Calculated properties

Within r²SCAN+U+rVV10, TlCuFeBr5 (C2/c, No. 15) is found to have a spontaneous magnetization of 0.25 T.